Simulation summary

trigonal CaZn2P2 (space group P-3m1, no. 164)
functional: PBE+D3
conventional cell volume: 92.25 Å³
number of formula units Z: 1
volume per atom: 18.45 Å³

cubic Ba4Zr3PbO12 (space group Im-3m, no. 229)
functional: DFT (LDA)
conventional cell volume (40 atoms): 584.0 Å³
volume per atom: 14.60 Å³

hexagonal zinc telluride (space group P63mc, no. 186)
functional: Stillinger-Weber (force field)
conventional cell volume: 113.5 Å³
number of formula units Z: 2

rhombohedral SrPt2Al (space group R-3m, no. 166)
functional: DFT (r2SCAN)
conventional cell volume (hexagonal axes, 36 atoms): 688.3 Å³

rhombohedral Zr5As2Te4 (space group R-3m, no. 166)
functional: r2SCAN+D4
conventional cell volume (hexagonal axes): 810.8 Å³
number of atoms in the cell: 33
volume per atom: 24.57 Å³

monoclinic BiSbO4 (space group C2/c)
functional: DFT (PBE)
conventional cell volume (Z = 4): 332.4 Å³

CaLaNi2Si4 (space group Amm2)
functional: DFT (PBEsol)
conventional cell volume (16 atoms): 271.6 Å³
volume per atom: 16.98 Å³

monoclinic Sr2LaTaP4 (space group C2/m, no. 12)
functional: DFT (PBE)
conventional cell volume (Z = 2): 392.2 Å³

OsNb15N16 (space group Fmm2)
functional: DFT (r2SCAN)
conventional cell volume (128 atoms): 1370 Å³

chalcopyrite magnesium germanium arsenide
functional: hybrid DFT (HSE06)
conventional cell volume: 394.9 Å³
number of formula units Z: 4

monoclinic CdZn3S2Se2 (space group Pm, no. 6)
functional: DFT (r2SCAN)
conventional cell volume: 180.2 Å³
number of formula units Z: 1

rhombohedral Sc2In3Al2N7 (space group R3m, no. 160)
functional: DFT (PBEsol)
conventional cell volume (hexagonal axes, 42 atoms): 461.1 Å³
volume per atom: 10.98 Å³

rhombohedral CdHg2Zn2S5 (space group R3m, no. 160)
functional: Stillinger-Weber (force field)
conventional cell volume (hexagonal axes, 30 atoms): 683.6 Å³
volume per atom: 22.79 Å³

orthorhombic Ca2MgZnGa4Al2 (space group C222, no. 21)
functional: DFT (LDA)
conventional cell volume: 382.4 Å³
number of formula units Z: 2

cubic Ba2UMnS6 (space group Fm-3m, no. 225)
functional: DFT (PBEsol)
conventional cell volume: 949.2 Å³
number of atoms in the cell: 40

orthorhombic Cu2CdPbS2Se2 (space group Fmm2, no. 42)
functional: DFT (r2SCAN)
conventional cell volume: 757.9 Å³
number of atoms in the cell: 32